Q: What does DFT-r2SCAN give for IrNiO$_6$Te [P$\bar{3}$1c, No. 163]?
A: The paramagnetic Curie temperature θ$_p$ is 23 K.

Task: estimate the r2SCAN+rVV10 shifted to the HSE06 gap result for C$_{14}$H$_{14}$F$_3$NO$_3$ [P$\bar{1}$, No. 2].
Answer: long-wavelength refractive index 1.84, high-frequency dielectric constant 3.40, optical constant n at 589 nm 2.02, long-wavelength birefringence 0.695, birefringence value (Δn) at λ = 589 nm 1.063 and optical absorption edge at 1 μm⁻¹ (direct transitions only) 2.94 eV

Task: estimate the r2SCAN+rVV10 with HSE06 band edges result for a N$_\text{S}$ center in PaRbS$_3$ [Pm$\bar{3}$m, No. 221].
Answer: N$_{unpaired}$ (q = +2) 1, N$_{unpaired}$ (q = +1) 0.00 and N$_{unpaired}$ (q = -1) 0.00

Task: estimate the r2SCAN+rVV10 result for amorphous Ge$_{0.35}$As$_{0.28}$Se$_{0.37}$ (remark: a learned potential made the glass; its conductivities tend to be high).
Answer: glass-limit thermal conductivity at 300 K from Cahill's formula 0.36 W/(m K), high-temperature amorphous limit of thermal conductivity (Cahill–Pohl) 0.37 W/(m K), longitudinal acoustic velocity 2.80 km/s and shear-wave velocity V$_S$ 1.55 km/s

Task: estimate the DFT-r2SCAN result for BaO$_8$S$_2$Te [C2/m, No. 12].
Answer: n-type DOS effective mass 6.0 m₀, effective DOS N$_c$ (T = 300 K) 3.7e+20 per cm³, spacing of the two lowest CBs 0.43 eV, m$_h$* 10 m₀, m*$_{DOS}$,h 10 m₀ and effective DOS N$_v$ (T = 300 K) 8.2e+20 per cm³

Task: estimate the r2SCAN+rVV10 result for ScMnNi4 [F-43m].
Answer: magnetization M 0.93 μB per atom

Task: estimate the DFT-r2SCAN result for Al$_7$Ba$_3$Mg$_2$ [R$\bar{3}$m, No. 166].
Answer: Ba 5p electron count per atom (filled states) 5.9, barycentre of the filled part of the Ba 5p band referenced to the Fermi energy -13.60 eV, Al 3p electron count per atom (filled states) 2.6 and barycentre of the filled part of the Al 3p band referenced to the Fermi energy -2.37 eV

Task: estimate the PET-OMat-S+D3(BJ) (machine-learned potential) result for a 2D sheet of InSbSe [Cm, No. 8] (thickness 1 layer).
Answer: cleavage energy 0.32 J m⁻²

Q: What does r2SCAN+rVV10 give for HgIInSe [P3m1, No. 156]?
A: The computed band-gap energy is 0.98 eV.

Task: estimate the DFT-r2SCAN result for Cu$_2$Ti [Cmcm, No. 63].
Answer: volume 13.1 Å³ per atom

Q: What does DFT-r2SCAN give for CaIrGe2 [Cmcm]?
A: The 11 component of the elastic stiffness tensor in Voigt notation is 126 GPa, the 12 component of the elastic stiffness tensor in Voigt notation is 67.3 GPa, the 13 component of the elastic stiffness tensor in Voigt notation is 69.7 GPa, the 22 component of the elastic stiffness tensor in Voigt notation is 182 GPa, the 23 component of the elastic stiffness tensor in Voigt notation is 107 GPa and the 33 component of the elastic stiffness tensor in Voigt notation is 105 GPa.

Task: estimate the DFT-r2SCAN result for FePd$_3$ [Imm2, No. 44].
Answer: volume-specific absorption cross-section σ$_{abs}$/V of a small sphere in H₂O (400–700 nm) 14 μm²/μm³ and volume-specific absorption cross-section σ$_{abs}$/V of a small sphere in H₂O (700–1350 nm) 4.1 μm²/μm³